Calculated properties

AMSET without the carriers' screening of phonons (r2SCAN's bands fitted to HSE06's, with spin-orbit coupling) predicts that B4 magnesium selenide has a hole mobility at 900 K (AMSET) of 2 cm² V⁻¹ s⁻¹, an AMSET-calculated p-type power factor maximized over carrier concentration at 900 K of 6.7 μW/(cm K²), an AMSET-predicted Seebeck coefficient α at nh = 10¹⁹ cm⁻³ and T = 900 K of 532 μV K⁻¹, a figure of merit zT at 900 K and optimal hole doping, using an assumed value of κl of 0.44, an AMSET hole mobility along the second-best axis at 900 K of 2 cm² V⁻¹ s⁻¹ and a 1/τ_POP (holes, pure crystal, 900 K) of 433.1 per ps.